First-principles data

Compound, Symmetry, Functional, Θ_CW [K]
FeCoAs₄, P2/m, r2SCAN meta-GGA, 237
Mn2Ti3O8, C2/m, r²SCAN+U, -2.7